First-principles data

Formula & Space group & Case & Functional & Remark & Result \\
\hline
double perovskite strontium zinc tungstate & P2_1/c, monoclinic & mobile electrons & HSE06 + SOC & - & highest power factor over relaxation time (300 K) 16 ×10¹⁰ W/(m K² s); highest power factor over relaxation time (600 K) 25 ×10¹⁰ W/(m K² s); highest power factor over relaxation time (900 K) 25 ×10¹⁰ W/(m K² s) \\
orthorhombic SrCuScSe2S & Cmcm, orthorhombic & holes & r2SCAN + SOC & The undoped crystal's own electrons and holes change the coefficient by 10 μV/K or more up to 10¹⁸ per cm³ at 900 K, and the second set's often at heavier doping and lower temperature too. Those values hang on the gap, and on giving electrons and holes the same relaxation time. r2SCAN usually makes a gap too narrow. HSE06 gives these bands a gap of 1.57 eV & highest power factor over relaxation time (300 K) 5.7 ×10¹⁰ W/(m K² s); highest power factor over relaxation time (600 K) 19 ×10¹⁰ W/(m K² s); highest power factor over relaxation time (900 K) 33 ×10¹⁰ W/(m K² s) \\
monoclinic CaLa2B10O19 (lanthanum calcium borate) & C2, monoclinic & mobile electrons & HSE06 + SOC & The electrons are so heavy that they may hop rather than move in bands, which the calculation assumes & highest power factor over relaxation time (300 K) 3.3 ×10¹⁰ W/(m K² s); highest power factor over relaxation time (600 K) 2.7 ×10¹⁰ W/(m K² s); highest power factor over relaxation time (900 K) 2.3 ×10¹⁰ W/(m K² s) \\
monoclinic Ba8PtSi2O14 & C2/m, monoclinic & holes & r2SCAN + SOC & The holes are so heavy that they may hop rather than move in bands, which the calculation assumes & highest power factor over relaxation time (300 K) 0.53 ×10¹⁰ W/(m K² s); highest power factor over relaxation time (600 K) 0.28 ×10¹⁰ W/(m K² s); highest power factor over relaxation time (900 K) 0.23 ×10¹⁰ W/(m K² s) \\
tetragonal LiY(BH4)4 (lithium yttrium borohydride) & P-42m, tetragonal & holes & HSE06 + SOC & - & highest power factor over relaxation time (300 K) 16 ×10¹⁰ W/(m K² s); highest power factor over relaxation time (600 K) 29 ×10¹⁰ W/(m K² s); highest power factor over relaxation time (900 K) 36 ×10¹⁰ W/(m K² s) \\
trigonal BaSr2O3 & P-3m1, trigonal & holes & HSE06 + SOC & - & highest power factor over relaxation time (300 K) 44 ×10¹⁰ W/(m K² s); highest power factor over relaxation time (600 K) 71 ×10¹⁰ W/(m K² s); highest power factor over relaxation time (900 K) 73 ×10¹⁰ W/(m K² s) \\
orthorhombic BaSrGe & Pnma, orthorhombic & mobile electrons & HSE06 + SOC & - & highest power factor over relaxation time (300 K) 2.3 ×10¹⁰ W/(m K² s) \\
monoclinic Ca2V2O7 (calcium pyrovanadate) & C2/m, monoclinic & holes & r2SCAN + SOC & - & highest power factor over relaxation time (300 K) 14 ×10¹⁰ W/(m K² s); highest power factor over relaxation time (600 K) 19 ×10¹⁰ W/(m K² s); highest power factor over relaxation time (900 K) 19 ×10¹⁰ W/(m K² s) \\
cubic cesium tin trichloride & - & mobile electrons & r2SCAN + SOC & The undoped crystal's own electrons and holes change the coefficient by 10 μV/K or more up to 10¹⁸ per cm³ at 900 K, and the second set's often at heavier doping and lower temperature too. Those values hang on the gap, and on giving electrons and holes the same relaxation time. r2SCAN usually makes a gap too narrow. HSE06 gives these bands a gap of 0.81 eV & highest power factor over relaxation time (300 K) 3.8 ×10¹⁰ W/(m K² s); highest power factor over relaxation time (600 K) 17 ×10¹⁰ W/(m K² s); highest power factor over relaxation time (900 K) 38 ×10¹⁰ W/(m K² s) \\
triclinic La2Mo2O9 (LAMOX) & P1, triclinic & mobile electrons & r2SCAN + SOC & The electrons are so heavy that they may hop rather than move in bands, which the calculation assumes & highest power factor over relaxation time (300 K) 6.2 ×10¹⁰ W/(m K² s); highest power factor over relaxation time (600 K) 6.4 ×10¹⁰ W/(m K² s); highest power factor over relaxation time (900 K) 5.9 ×10¹⁰ W/(m K² s) \\
TlHPO3 & P21/c & electrons & r2SCAN + SOC & - & highest power factor over relaxation time (300 K) 13 ×10¹⁰ W/(m K² s); highest power factor over relaxation time (600 K) 29 ×10¹⁰ W/(m K² s); highest power factor over relaxation time (900 K) 44 ×10¹⁰ W/(m K² s) \\
CaV2O6 & C2/m & electrons & HSE06 + SOC & - & highest power factor over relaxation time (300 K) 37 ×10¹⁰ W/(m K² s); highest power factor over relaxation time (600 K) 47 ×10¹⁰ W/(m K² s); highest power factor over relaxation time (900 K) 43 ×10¹⁰ W/(m K² s) \\